{"compound": "Be₇Co₂Si₂", "space_group": "No. 6", "method": "DFT (PBE)", "unit cell volume [Å³]": 97.46, "number of atoms in the cell": 11, "volume per atom [Å³]": 8.860}
{"compound": "AuNi₅Sn₂", "space_group": "No. 38", "method": "PET-OMat-S (machine-learned potential)", "unit cell volume [Å³]": 223.0, "number of formula units Z": 2, "volume per atom [Å³]": 13.94}
{"compound": "LaO₄Ta", "space_group": "No. 141", "method": "DFT (r2SCAN)", "unit cell volume [Å³]": 397.2, "number of formula units Z": 4, "volume per atom [Å³]": 16.55}
{"compound": "Ag₃AlCo₂Cu₂", "space_group": "No. 99", "method": "EAM (force field)", "remark": "doubtful: it relaxed to a cell whose proportions differ from the given one's by over 8%", "unit cell volume (Z = 1) [Å³]": 115.8}